DFT results

At the DFT (PBEsol) level, ordered In<sub>0.5</sub>Al<sub>0.5</sub>Sb (Cm) shows a shortest distance from Sb to its first shell of neighbours of 2.820 Å and a longest distance from Sb to its first shell of neighbours of 3.080 Å.